Simulation summary

Crystal  Space group  System  experiment  Theory  Computed smallest direct gap [eV]
B1 BaS  -  -1.5% equibiaxial strain in (111)  unstrained BaS (NaCl structure, Fm-3m): smallest direct gap 3.94 eV (2 K, at X)  PBE  2.446
C  Fd-3m, #227  at p = 9 GPa  C (diamond, Fd-3m) at ambient pressure: smallest direct gap 7.3 eV (Γ25'v to Γ15c)  HSE06@PBE  7.005